First-principles data

## NH4AsO2 (space group P21/c), (10-1) surface, ending in HAs over HO2
r2SCAN+rVV10 results
outer atoms move out from slab middle (As): 0.01 Å
outer atoms move out from slab middle (H): -0.03 Å

## tetragonal Mo3B2(201) (space group No. 127), top layer B, then Mo
r²SCAN results
outer atoms move out from slab middle (B): -0.11 Å

## orthorhombic TmRuB2(100) (space group No. 62), top layer Tm, then 2 B
r²SCAN results
outer atoms move out from slab middle (Tm): -0.11 Å

## tetragonal HfGeS(001) (space group No. 129), top layer S, then Hf
r²SCAN results
outer atoms move out from slab middle (S): 0.09 Å

## gersdorffite-P213 (nickel sulfarsenide), (110) face, top layer S, then Ni2AsS
r²SCAN results
outer atoms move out from slab middle (S): 0.04 Å

## cubic Ti6Pt7Al16(100) (space group No. 225), top layer half a plane of Pt, then Ti
r²SCAN results
outer atoms move out from slab middle (Pt): -0.44 Å

## orthorhombic molybdenum mononitride (MoN) (space group No. 62), (100) face, top layer N, then 2 Mo
r²SCAN results
outer atoms move out from slab middle (N): -0.46 Å

## tetragonal La5Ir4Sn10(110) (space group No. 127), top layer half a plane of La, then 2 Sn
r²SCAN results
outer atoms move out from slab middle (La): -0.31 Å

## α-tin(II) sulfide(011) (space group No. 62), top layer S, then Sn
r2SCAN+rVV10 results
outer atoms move out from slab middle (S): -0.27 Å

## tetragonal SrNi2Sb2(103) (space group No. 139), top layer Ni, then Sb
r²SCAN results
outer atoms move out from slab middle (Ni): -0.59 Å

## monoclinic Ge2MoO6(110) (space group No. 15), top layer Ge, then 3 O
r2SCAN+U results
outer atoms move out from slab middle (Ge): 0.34 Å

## monoclinic TaCo2B(010) (space group No. 14), top layer 2 Co, then TaB
r²SCAN results
outer atoms move out from slab middle (Co): -0.07 Å

## orthorhombic BaCa2(CO3)2F2(110) (space group No. 63), top layer half a plane of Ba, then 2 O
r²SCAN results
outer atoms move out from slab middle (Ba): -0.28 Å

## monoclinic CoAlSi(010) (space group No. 11), top layer CoAlSi, then CoAlSi
r²SCAN results
outer atoms move out from slab middle (Co): -0.03 Å
outer atoms move out from slab middle (Al): 0.06 Å
outer atoms move out from slab middle (Si): 0.07 Å

## ZrPtSi (space group Pnma), (210) surface, ending in Si over Zr
r²SCAN results
outer atoms move out from slab middle (Si): 0.00 Å

## Li3SrMnN3 (space group R-3), (10-14) surface, ending in Li (out of LiN) over N (out of LiN) and Li
r²SCAN results
outer atoms move out from slab middle (Li): -0.20 Å

## PdHfF6 (space group Fm-3m), (100) surface, ending in F over PdHfF4
r²SCAN results
outer atoms move out from slab middle (F): -0.03 Å

## orthorhombic Ba2PdS3(001) (space group No. 71), top layer S, then Ba
r2SCAN+rVV10 results
outer atoms move out from slab middle (S): 0.09 Å

## chalcopyrite zinc germanium dinitride(101), top layer half a plane of N, then Zn
r²SCAN results
outer atoms move out from slab middle (N): -0.08 Å

## orthorhombic ScMn2(010) (space group No. 63), top layer Mn, then 2 Sc
r²SCAN results
outer atoms move out from slab middle (Mn): -0.01 Å

## tetragonal EuIrAl4Si2(102) (space group No. 123), top layer Al, then Si
r²SCAN results
outer atoms move out from slab middle (Al): -0.27 Å

## cubic cesium hexanitrocobaltate(III) (Cs3Co(NO2)6) (space group No. 202), (110) face, top layer O (out of N2O), then 2 O, 2 N (out of N2O) and O
r2SCAN+U results
outer atoms move out from slab middle (O): -0.14 Å

## monoclinic strontium monofluorophosphate (SrPO3F) (space group No. 14), (001) face, top layer O, then OF
r²SCAN results
outer atoms move out from slab middle (O): -0.10 Å

## orthorhombic ZrPd5(110) (space group No. 65), top layer half a plane of Pd, then Pd, Pd and Zr
r²SCAN results
outer atoms move out from slab middle (Pd): -0.16 Å